DFT results

When Ti2Pd3Au (P4mm, #99) is calculated with r²SCAN, the interband ε2 (3 eV) is 24 and the interband ε2 (5 eV) is 9.0.